First-principles data

tetragonal Y<sub>2</sub>Pd<sub>2</sub>Pt<sub>4</sub>B (space group I4/mmm) / r²SCAN / number of 4d electrons per yttrium atom in filled states 2.0 / DOS-weighted average of E − E<sub>F</sub> over occupied Y 4d states -4.04 eV / number of 4d electrons per palladium atom in filled states 9.3 / DOS-weighted average of E − E<sub>F</sub> over occupied Pd 4d states -3.73 eV / number of 5d electrons per platinum atom in filled states 9.0 / DOS-weighted average of E − E<sub>F</sub> over occupied Pt 5d states -4.09 eV
cubic ErAuSn (110) with a triclinic Te<sub>3</sub>SeO<sub>8</sub> (001) overlayer / r2SCAN+rVV10 with HSE06 band edges (remark: 4f levels left out) / valence band step from ErAuSn to Te<sub>3</sub>SeO<sub>8</sub> -2.27 eV / conduction band step from ErAuSn to Te<sub>3</sub>SeO<sub>8</sub> 1.62 eV
trigonal BaSb<sub>2</sub>O<sub>6</sub> (space group P-31m), self-trapped hole polaron / r²SCAN / stabilisation energy of the self-trapped state 1.00 eV / E<sub>t</sub> − E<sub>v</sub> 2.69 eV / energy cost of the lattice distortion 1.69 eV
R-3m PdCoO2(01-12) on Pnma LaYO3(100), fit 2 / r2SCAN+rVV10 / d<sub>min</sub> (film–substrate) 1.92 Å / dipole potential step across the interface 0.702 eV
orthorhombic TiV<sub>2</sub>C<sub>3</sub> (space group Immm) / r2SCAN+DMFT at 600 K with a fixed double counting / DMFT magnetic-ion character of the band-edge states (lesser of the two edge values, 0 if there is no gap or a broad band defines it) 0.00 %
tetragonal Cu<sub>4</sub>Au<sub>2</sub>Al (space group I4/mmm) / r²SCAN / mean atoms-in-molecules (AIM) charge on Cu 0.05 e / mean atoms-in-molecules (AIM) charge on Au -1.02 e / mean atoms-in-molecules (AIM) charge on Al 1.82 e
Fd-3m ScNi2(100) on I4/mmm Ba2ZrS4(001) / r2SCAN+rVV10 (remark: this method failed a lab check: work of separation) / work per unit area to separate the interface into two free surfaces 1.96 J/m²
monoclinic Ba<sub>5</sub>Te<sub>3</sub>I<sub>3</sub> (space group C2/m) / r2SCAN, from the Fermi surface / mean plasma energy ħω_p 1.94 eV